## iron tetrafluoride (FeF₄) (Cmmm)
r²SCAN+rVV10 results
remark: not the ground state
total magnetic moment: 0.00 μB per formula unit

## Mn2Br3Cl (P-3m1)
PBE results
total magnetic moment: 5.00 μB/formula unit

## Ni₈FeB₂ (C2/m)
r2SCAN results
net moment: 0.00 μB/formula unit

## NbVO₄ (P2₁/m)
LDA results
remark: another spin order may be lower
net magnetic moment: 1.85 μB/formula unit

## BiPdGd (F4̄3m)
revPBE results
remark: in its own antiferromagnetic order
magnetic moment: 0.00 μB per formula unit

## Pt₂Co₅Fe (P4/mmm)
r2SCAN results
total magnetic moment per formula unit: 13.54 μB

## tetragonal thallium monosulfide (I4/mcm)
r2SCAN results
net moment: 0.00 μB/formula unit

## NaSnN (P63mc)
rev-vdW-DF2 results
total spin moment per formula unit: 0.00 μB

## Li5AgO4 (C2/m)
r2SCAN results
total magnetic moment: 0.00 μB per formula unit

## CrZrN₂ (P6̄m2)
AM05 results
remark: another spin order may be lower
magnetic moment per formula unit: 1.67 μB

## Co2Cu5 (R-3m)
r2SCAN results
remark: another spin order may be lower
total spin moment per formula unit: 3.58 μB

## Bi₂BaO₆ (P3̄1m)
r2SCAN results
net magnetisation: 0.00 μB per formula unit